First-principles data

formula, space group, system, method, result
ThCaP₂, #166, -, HSE06, calculated min. direct gap 1.29 eV; calculated energy gap including spin-orbit interaction 0.77 eV; calculated min. direct gap (incl. SOC) 1.18 eV
oldhamite (CaS), -, "(210) surface, terminated by a half layer of CaS over CaS", r2SCAN, change in distance of the outermost Ca atoms from the slab midplane on relaxation -0.12 angstrom; change in distance of the outermost S atoms from the slab midplane on relaxation 0.04 angstrom
zircon-type CaCrO₄(101) on a cubic InP(100) substrate, -, -, r²SCAN+rVV10, ideal work of separation 0.730 J/m²; shortest interfacial contact distance 2.23 angstrom; interface dipole -1.24 eV
TaZrInO₆, #163, -, r2SCAN, absolute value of eQV_zz/h at the zirconium nucleus 32.7 MHz; highest NQR transition frequency for Zr 9.82 MHz; principal component of the electric field gradient at the tantalum site 13.8 ×10²¹ V/m²; quadrupole asymmetry parameter for tantalum 0.00; absolute value of eQV_zz/h at the tantalum nucleus 1060 MHz; highest NQR transition frequency for Ta 227 MHz
Zr₂LiN₃, #71, -, r2SCAN, enthalpy of formation -1.70 eV per atom
"junction between KNbO₃ and NaNbO₃, pseudomorphic on KNbO₃(001)", -, -, a dielectric-dependent hybrid + SOC, valence band offset ΔEv (positive if lower in the second layer) -0.015 eV; calculated energy gap of the first layer 2.889 eV; calculated energy gap of the second layer 3.134 eV
Ga₄Ru₃CoLa₂, #115, -, r2SCAN, ρ 8.23 g/cm3
Ca₆S₅Se, #12, -, r2SCAN, mean Ca-site bond distance (CN = 6) 2.869 angstrom